Simulation summary

WV2MoO10 (P-4) / DFT-r2SCAN / cell volume V: 186.5 Å³ / number of atoms in the cell: 14